tetragonal CrTaO₄ (chromium tantalate) in I4₁md, tetragonal, at 600 K | r²SCAN+U | lattice thermal conductivity within one 100 nm grain (a): 4.4 W/(m K) | lattice thermal conductivity within one 100 nm grain (b): 4.4 W/(m K) | lattice thermal conductivity within one 100 nm grain (c): 5.4 W/(m K)
orthorhombic Si₂Ge₃C in Imm2, orthorhombic, +0.5% biaxial strain in the (001) plane | MACE-MPA-0 (machine-learned potential) | energy relative to the unstrained cell: 0.247 meV/atom | mean in-plane stress, positive in tension: 0.444 GPa
Ruddlesden-Popper Sr2HfO4 in I4/mmm, F on O's site, site 4e at 0 0 0.16, in the growth that favours it most | r²SCAN with HSE06 band edges (remark: The perfect crystal gains by a distortion that a defect or a carrier set off in another calculation, so it is probably unstable at 0 K, and these numbers are for the undistorted form) | formation energy with Fermi level in mid gap: -1.29 eV
monoclinic Gd₄Al₄O₁₁ in Pm, monoclinic | r2SCAN | formation energy: -3.40 eV per atom
wurtzite gallium nitride, Mn at an interstitial site (Mnᵢ), in the growth that favours it most | r²SCAN with HSE06 band edges | formation energy with Fermi level at valence band top (charge +1): 3.56 eV | formation energy with Fermi level at valence band top (charge 0): 6.46 eV
triclinic TiTaV₂O₆ in P1, triclinic | r²SCAN+U | isochoric specific heat at 298 K: 0.447 J/(g K)
monoclinic Mg₃Ag₄Ga₄ in C2/m, monoclinic | r2SCAN | elastic constant (C46): 1.6 GPa
monoclinic In₂GaSn₂ in C2/m, monoclinic | r2SCAN | quadrupole coupling size (Ga): 11.9 MHz | highest NQR line (Ga): 6.00 MHz | field gradient Vzz (Sn): -4.25 ×10²¹ V/m² | field gradient's asymmetry (Sn): 0.30
hexagonal TbNiGeH₂ in P6₃/mmc, hexagonal | r2SCAN | volume: 11.6 Å³ per atom
Ni2CuAg5 in P2/m | EAM (force field) | volume: 15.3 Å³ per atom
m-zirconia, complex formed by a substitutional Ta impurity at the Zr site and a substitutional N impurity at the O site (Ta(Zr)–N(O)) | HSE06 | net spin moment (charge +5): 1 μB | net spin moment (charge +3): 1 μB | net spin moment (charge 0): 0 μB | net spin moment (charge -1): 1 μB
4H-germanium | PBEsol | lowest optical phonon at the zone centre (negative if imaginary): 46.83 cm⁻¹
rhombohedral Mg₂NCl (magnesium nitride chloride) in R3̄m, rhombohedral | r2SCAN | energy above hull: 5 meV/atom | cohesive energy: 3.76 eV/atom | density: 2.92 g/cm³
rhombohedral RbKBa₂Br₆ in R3, rhombohedral | r²SCAN+rVV10 | electron mass (in the ab plane): 0.42 m_e | electron mass (along c): 0.43 m_e
alpha-quartz SiO2 in P3221, As on Si's site next to Ge on Si's site | r2SCAN | metastable transition level above valence band (+1/0): 3.43 eV
B2 VRu | AM05 | density of states within about 0.4 eV of the Fermi level: 1.694 states/eV per atom
monoclinic V₅S₈ (pentavanadium octasulfide) in C2/m, monoclinic, substitutional Bi impurity at the vanadium site (Bi(V)) (site 1 of 3), 1 in 10 | r²SCAN0 | computed widest gap near the Fermi level: 0.516 eV | computed gap between filled and empty levels: 0.516 eV | net spin moment of the cell: 16 μB | largest spin moment on one atom: 1.984 μB
ErPt₂ on AlSb (110) | r²SCAN with HSE06 band edges (remark: this method failed its lab check; 4f levels left out) | electron barrier: 0.97 eV | hole barrier: 0.60 eV
monoclinic AgInGa₄Te₈ in C2, monoclinic | HSE06 | computed least direct gap: 0.94 eV | computed band gap with spin-orbit coupling: 0.73 eV | computed least direct gap with spin-orbit coupling: 0.73 eV
Ge3ZrO8 in P-42m, on the lattice of Hf3ZrO8 | HSE06 | computed smallest direct gap: 1.419 eV
rhombohedral Au₄Zn in R3̄m, rhombohedral, (101̄1)-oriented surface, 5.0 Å film | r2SCAN | density of states within about 0.2 eV of the Fermi level: 0.280 states/eV per atom
tetragonal ScPSe in P4/nmm, tetragonal | r2SCAN | wavelength (dip in reflectance): 560 nm | reflectance (dip in reflectance): 38 %
tetragonal IrCo₈ in I4/mmm, tetragonal, at 12 GPa | r2SCAN | magnetic moment: 1.74 μB per atom
orthorhombic GaTaO₄ (gallium tantalate) in Cmmm, orthorhombic, substitutional N impurity at the O site (N(O)) (next to 1 Ga and 2 Ta), 1 in 16 | r2SCAN | net spin moment of the cell: 1 μB | largest spin moment on one atom: 0.662 μB